At the HSE06 level, Tl3VSe3S (R3m) shows an energy of mixing from Tl3VS4 and Tl3VSe4 in the I-43m structure of -1.643 meV/atom.